DFT results

Ba2MgPd3As4 (P-4m2); DFT (r2SCAN); C11 126 GPa; C12 50.3 GPa; C13 56.7 GPa; C33 111 GPa; C44 48.0 GPa; C66 27.4 GPa
MgV2Pt9 (P4/mmm); DFT (r2SCAN); C11 351 GPa; C12 185 GPa; C13 181 GPa; C33 346 GPa; C44 123 GPa; C66 130 GPa